Computed values

r2SCAN meta-GGA run on Zn₉ZrSc₂ (space group R3̄m) finished: volume of the conventional unit cell (hexagonal axes, 36 atoms) = 574.2 Å³
r2SCAN meta-GGA run on Cu3MnTe4 (space group P-43m) finished: unit cell volume (8 atoms) = 198.9 Å³
r2SCAN meta-GGA run on Ca3Au4Al4 (space group Immm) finished: conventional cell volume = 451.2 Å³, number of atoms in the cell = 22
GGA-PBEsol run on InPdBa (space group C2/m) finished: unit cell volume = 334.0 Å³, number of atoms in the cell = 12, volume per atom = 27.83 Å³
PET-OMat-S (machine-learned potential) run on shandite-type Ni3Sn2S2 (space group R-3m) finished: cell volume V (hexagonal axes) = 349.5 Å³, number of atoms in the cell = 21
r2SCAN meta-GGA run on BaPt5 (space group P6/mmm) finished: unit cell volume (Z = 1) = 116.3 Å³
GGA-PBEsol run on Hf2N2O (space group P2/c) finished: unit cell volume (20 atoms) = 244.8 Å³, volume per atom = 12.24 Å³
optB88-vdW run on PtS₂ (space group P3̄m1) (remark: doubtful: it relaxed to a cell whose proportions differ from the given one's by over 8%) finished: cell volume = 56.63 Å³, number of atoms in the cell = 3
HSE06 hybrid DFT run on Bi₂ZnMgLi₂ (space group P4̄m2) finished: unit-cell volume = 147.7 Å³, number of formula units Z = 1
r2SCAN meta-GGA run on InAgY₄O (space group Cmcm) finished: cell volume (28 atoms) = 676.8 Å³, volume per atom = 24.17 Å³
GGA-PBEsol run on Pd₂AuGe (space group Fm3̄m) finished: cell volume V (Z = 4) = 247.8 Å³
MACE-MPA-0 (machine-learned potential) run on inverse spinel In₂CdO₄ (space group Imma) finished: unit cell volume (Z = 4) = 402.8 Å³, volume per atom = 14.39 Å³
PET-OMat-S+D3(BJ) (machine-learned potential) run on GaInSe₂ (space group R3m) finished: conventional cell volume (hexagonal axes) = 322.4 Å³, number of formula units Z = 3
PET-OMat-S (machine-learned potential) run on Cr₃Si (space group Fm3̄m) finished: volume of the conventional unit cell (16 atoms) = 188.5 Å³
rev-vdW-DF2 run on SnSi₄C (space group P3m1) finished: volume of the unit cell = 219.0 Å³, number of atoms in the cell = 12
r2SCAN meta-GGA run on CsCl-type CoHf finished: unit-cell volume (Z = 1) = 31.82 Å³